First-principles data

crystal & symmetry & case & theory & remark & result \\
\hline
tin silicide SnSi₅ & I4̄m2 & - & TASK & - & hole eff. mass (directional harmonic avg.) 0.183 m₀ \\
In2Ga2S3Se & R3m & - & rev-vdW-DF2 & - & hole eff. mass (directional harmonic avg.) 0.313 m₀ \\
CuH₄WNTe₄ & I4̄ & - & rev-vdW-DF2 & - & hole eff. mass (directional harmonic avg.) 0.871 m₀; Voigt–Reuss–Hill shear modulus 7.71 GPa; Hill-averaged Young's modulus 20.53 GPa; elastic stiffness c11 25.66 GPa; elastic stiffness c12 17.50 GPa \\
calcium zinc oxide CaZn₂O₃ & P31m & - & DFT-r2SCAN & - & hole eff. mass (directional harmonic avg.) 2.886 m₀ \\
gallium iron tantalum oxide GaFeTa₂O₈ & Cm & - & DFT-r2SCAN & - & hole eff. mass (directional harmonic avg.) 2.953 m₀; maximum local spin moment 4.145 Bohr magnetons \\
BaSiClF₅ & I4mm & - & DFT-r2SCAN & doubtful & hole eff. mass (directional harmonic avg.) 5.165 m₀ \\
magnesium lanthanum zinc arsenide Mg₂LaZnAs₃ & P6₃/mmc & - & DFT-PBEsol & - & hole eff. mass (directional harmonic avg.) 0.155 m₀ \\
Tl₃VSe₃S & R3m & - & r2SCAN+SOC & doubtful & hole eff. mass (directional harmonic avg.) 0.826 m₀ \\
nickel platinum oxide NiPtO₄ & P3̄m1 & uniaxial strain ∥ [0001]: -3%, transverse dimensions constant & rVV10 & doubtful: the gap is so narrow that the bands may be inverted & hole eff. mass (directional harmonic avg.) 2.118 m₀ \\
Mg2HgZnTe2Se2 & Pmm2 & - & DFT-PBEsol & doubtful & hole eff. mass (directional harmonic avg.) 0.246 m₀ \\
lithium gallium fluoride LiGaF₄ & Cmmm & - & TASK & - & hole eff. mass (directional harmonic avg.) 3.335 m₀ \\
FrK3Cl4 & Cmmm & - & r2SCAN+SOC & doubtful & hole eff. mass (directional harmonic avg.) 1.734 m₀ \\